First-principles data

Q: What does hybrid DFT (HSE06) give for tetragonal ZnGeP₂ (110)/tetragonal CuGaSe₂ (110) (remark: not checked against measurements)?
A: The hole barrier from ZnGeP₂ into CuGaSe₂ is -0.08 eV and the electron barrier from CuGaSe₂ into ZnGeP₂ is 0.42 eV.

Q: What does optB86b-vdW give for IrAg₇ (Fm3̄m) (at 9 GPa)?
A: The electronic density of states near the Fermi level (within about 0.2 eV) is 0.400 states/eV per atom.

Task: estimate the DFT-PBEsol result for Mg₂NF (R3̄m).
Answer: compression modulus 100 GPa

Task: estimate the DFT (r2SCAN) result for Mg₃Ag₇Ga₂ (I4/mmm).
Answer: unscreened free-carrier plasma energy ħω_p 7.30 eV, smallest principal Drude plasma energy ħω_p 7.16 eV, energy of the lowest plasmon mode 9.56 eV, negative of the ratio of the real to the imaginary part of the permittivity at 633 nm 0.69, αs (opaque sample) 24 % and VLT (10 nm film) 27 %

Experimentally, Ti2FeRu2Rh3B2 (P4/mbm) has a saturation moment per atom of 0.22 μB (5 K, at 7 T).
Task: estimate the DFT (r2SCAN) result for Ti2FeRu2Rh3B2 (Pbam) (remark: the magnetic order is undecided).
Answer: net magnetization 0.45 Bohr magnetons per atom

Q: What does DFT (r2SCAN) give for BeSn₂N₂ (Pm)?
A: The net magnetization is 0.00 Bohr magnetons per atom.

Task: estimate the r2SCAN+rVV10 result for the point defect Cr_Mn in Sr₂MnTe₂F₂ (P4̄m2) (sublattice concentration 1/4).
Answer: total spin magnetic moment of the cell 1 μB and largest local spin magnetic moment μ_spin 4.419 μB

Q: What does DFT (r2SCAN) give for ordered BaYAs₀.₅P₀.₅ (Imma) (remark: without LO-TO splitting)?
A: The ω_max(Γ) is 238 cm-1.

Q: What does DFT-PBEsol give for AgGaSn₂ (P4/mmm)?
A: The in-plane ρ0 × λ (⊥ c) is 7.889 10⁻¹⁶ Ω m² and the ρ0λ along c is 14.56 10⁻¹⁶ Ω m².

Q: What does DFT (r2SCAN) give for Ba₂BN₂H (Pnma)?
A: The distance to the convex hull is 0.0 meV atom⁻¹, the cohesive energy of the solid is 4.77 eV/atom and the ρ is 4.44 g cm⁻³.

Q: What does r2SCAN+U give for Li4Mn3O8 (R-3m)?
A: The V/N is 9.2 Å³/atom.

Q: What does DFT (r2SCAN) give for Sr₂Y₂Sn₂O (I4/mmm)?
A: The average Bader volume of Sr is 22.1 Å³, the average Bader volume of Y is 16.5 Å³, the average Bader volume of Sn is 52.3 Å³ and the average Bader volume of O is 15.5 Å³.

Task: estimate the r2SCAN+rVV10 result for Cs₂KLuCl₆ (Fm3̄m).
Answer: electron DOS mass mde 0.68 m0, Nc at room temperature 1.4e+19 per cm³, gap to the next-higher conduction band 0.00 eV, mh 3.1 m0, mh* (DOS) 11 m0 and effective density of states for holes at room temperature 8.7e+20 per cm³

Measurements on La2CuO4 (Cmce) find a bulk modulus of 150 GPa (orthorhombic, powder, energy-dispersive synchrotron X-ray diffraction).
Q: What does DFT (r2SCAN) give for La2CuO4 (Cmce)?
A: The dE_g/dP is 5.8 meV/GPa, the theoretical band gap volume deformation potential is -0.77 eV, the theoretical aV (lowest direct gap) is -0.17 eV, the slope of ln(magnetic moment) vs. ln(volume) is 0.40 and the hydrostatic bulk modulus is 133 GPa.

Task: estimate the DFT (r2SCAN) result for Nb₄CoNi (P4/mcc).
Answer: interband ε2 at 0.5 eV 109, interband ε2 at 0.75 eV 78, interband ε2 at 1 eV 62, interband ε2 at 1.25 eV 49, interband ε2 at 1.5 eV 40 and interband ε2 at 2 eV 30

Task: estimate the DFT-PBEsol result for CaBiSe₃ (C2/m) (in the unit cell of BaBiSe₃).
Answer: frequency of the lowest Γ-point optical mode (negative values denote imaginary frequencies) -37.11 cm-1